Computed values

- BaSr₂Ga₂Si₂ in Immm, orthorhombic: r²SCAN average Bader volume per Ba atom 27.9 Å³, average Bader volume per Sr atom 22.2 Å³, average Bader volume per Ga atom 24.7 Å³, average Bader volume per Si atom 38.0 Å³
- L21 Pd₂HfAl: r²SCAN average Bader volume per Pd atom 21.1 Å³, average Bader volume per Hf atom 12.8 Å³, average Bader volume per Al atom 10.0 Å³
- FeNi₃Pd₁₂ in P4/mmm, tetragonal: r²SCAN average Bader volume per Fe atom 10.6 Å³, average Bader volume per Ni atom 11.2 Å³, average Bader volume per Pd atom 15.1 Å³
- AsPO₄ in Pnma, orthorhombic: r2SCAN+rVV10 average Bader volume per As atom 14.9 Å³, average Bader volume per P atom 2.8 Å³, average Bader volume per O atom 14.2 Å³
- β2-Na₂ThF₆: r²SCAN average Bader volume per Na atom 8.3 Å³, average Bader volume per Th atom 16.2 Å³, average Bader volume per F atom 14.1 Å³
- Cs2NaAuBr6 in I4/mmm: r2SCAN+rVV10 average Bader volume per Cs atom 40.0 Å³, average Bader volume per Na atom 9.0 Å³, average Bader volume per Au atom 19.4 Å³, average Bader volume per Br atom 38.6 Å³
- V₃AsTe₃ in P6₃/m, hexagonal: r²SCAN average Bader volume per V atom 11.3 Å³, average Bader volume per As atom 22.8 Å³, average Bader volume per Te atom 35.3 Å³
- La4Mg3 in I4/mmm: r²SCAN average Bader volume per La atom 35.3 Å³, average Bader volume per Mg atom 27.3 Å³